{"formula": "fluorite calcium fluoride", "xc": "r2SCAN", "√⟨u²⟩ per Cartesian component for Ca at 298 K [angstrom]": 0.079, "√⟨u²⟩ per Cartesian component for F at 298 K [angstrom]": 0.094}
{"formula": "Cu2ScCrO4", "sg": "P-3m1", "case": "temp. 300 K", "xc": "r2SCAN+U", "frequency ω at which the normalized cumulative κ_L of 100 nm grains reaches 50% [cm^-1]": 145, "frequency ω at which the normalized cumulative κ_L of 100 nm grains reaches 90% [cm^-1]": 306}
{"formula": "Cs2V5O13", "sg": "I4mm", "xc": "r2SCAN+U", "calculated energy band gap [eV]": 1.46}
{"formula": "PbGe8Si3", "sg": "P3m1", "xc": "PBEsol", "frequency of the lowest Γ-point optical mode (negative values denote imaginary frequencies) [cm^-1]": 29.01}
{"formula": "Ag2Al2STeSe2", "sg": "C2", "case": "+1% biaxial strain in the (001) plane", "xc": "r2SCAN", "frequency of the lowest Γ-point optical mode (negative values denote imaginary frequencies) [cm^-1]": 29.18, "average electronic part of the relative permittivity": 6.288, "orientationally averaged refractive index in the long-wavelength limit": 2.508}
{"formula": "Th4CoPd14In", "sg": "C2/m", "case": "(201) facet", "xc": "PBEsol", "γ_surf [J/m2]": 1.62}
{"formula": "Y2GaSe", "sg": "Cmcm", "xc": "r2SCAN", "calculated energy band gap [eV]": 0.00}
{"formula": "Sr4PdTi3O12", "sg": "P-1", "xc": "r2SCAN + SOC", "remark": "The undoped crystal's own electrons and holes change the coefficient by 10 μV/K or more up to 10¹⁹ per cm³ at 900 K, and the second set's often at heavier doping and lower temperature too. Those values hang on the gap, and on giving electrons and holes the same relaxation time. r2SCAN usually makes a gap too narrow", "Seebeck coefficient at zero doping and 600 K with 1/τ(E) ∝ DOS(E) [μV/K]": -968, "Seebeck coefficient at zero doping and 900 K with 1/τ(E) ∝ DOS(E) [μV/K]": -636}
{"formula": "Sr2Mg5Ga3", "sg": "Cmc21", "xc": "r2SCAN", "unscreened plasma frequency [eV]": 2.83, "rms electron group velocity at E_F [×10⁵ m/s]": 4.39, "product of resistivity and mean free path [×10⁻¹⁶ Ω m²]": 28.5, "minimum plasma frequency [eV]": 1.48, "plasma frequency along the direction where it is highest [eV]": 3.85, "product of resistivity and electron mean free path along the most favourable axis [×10⁻¹⁶ Ω m²]": 15.6}
{"formula": "NaTl2InI6", "sg": "R3", "xc": "r2SCAN+rVV10", "E_f [eV per atom]": -0.79}
{"formula": "YAu2Ga2", "sg": "I4/mmm", "case": "(100) facet, t_film = 4.0 Å", "xc": "rMS-RPBEl", "WF [eV]": 4.31}
{"formula": "Ni4RhCu4", "sg": "I4/mmm", "xc": "r2SCAN", "magnetization M [μB/atom]": 0.33}